First-principles data

Compound	Space group	Method	Remark	Result
Co3Cu2O4	Pc	r2SCAN+U	-	conventional cell volume (Z = 8) 859.7 Å³
Co3Ga2Ge	Cmmm	r2SCAN	-	conventional cell volume (Z = 2) 140.4 Å³
La4Zn2O	Fd-3m	r2SCAN	-	conventional cell volume (Z = 16) 2822 Å³
LiRh2Si2	P4/mbm	SevenNet-0 (machine-learned potential)	-	conventional cell volume 137.8 Å³; number of atoms in the cell 10
B2Co3Lu	P6/mmm	PBE	-	conventional cell volume (Z = 1) 64.06 Å³
Fe2O5Sr3	Immm	HSE06	-	conventional cell volume (Z = 2) 290.0 Å³; volume per atom 14.50 Å³
FeIn4MnO8	F-43m	PBEsol	not the ground state	conventional cell volume 726.1 Å³; number of atoms in the cell 56
Se3TeZr4	Pmm2	PBEsol	-	conventional cell volume 162.2 Å³; number of formula units Z 1; volume per atom 20.27 Å³
AlCd2In3O8	R-3m	r2SCAN+rVV10	-	conventional cell volume (hexagonal axes) 540.6 Å³; number of atoms in the cell 42
Ge2Sn3	Imm2	GFN1-xTB (tight binding)	-	conventional cell volume 577.4 Å³; number of formula units Z 4
BeI2	I41/acd	LAK	-	conventional cell volume (Z = 32) 3376 Å³
LuIr2	Fd-3m	r2SCAN	-	conventional cell volume (Z = 8) 415.7 Å³
AgAuF6	P312	LDA	-	conventional cell volume (8 atoms) 108.0 Å³
CoNi2Ru5	I4/mmm	PET-OMat-S (machine-learned potential)	-	conventional cell volume 204.3 Å³; number of atoms in the cell 16
NbNiO4	C2/m	MACE-MPA-0 (machine-learned potential)	-	conventional cell volume (24 atoms) 303.6 Å³; volume per atom 12.65 Å³
InNiO3	R3c	PET-OMat-S (machine-learned potential)	-	conventional cell volume (hexagonal axes, 30 atoms) 336.5 Å³; volume per atom 11.22 Å³